crystal	symmetry	method	theoretical energy gap [eV]
Co2Mn3TiO8	C2/m	r2SCAN	0.00
NbTcSi	No. 189	r2SCAN	0.00